Calculated properties

Formula & Symmetry & System & Theory & Atomic volume [Å3/atom] \\
\hline
trigonal GaCuOSe & P3m1 & pressure: 5 GPa & MACE-MPA-0 (machine-learned potential) & 16.2 \\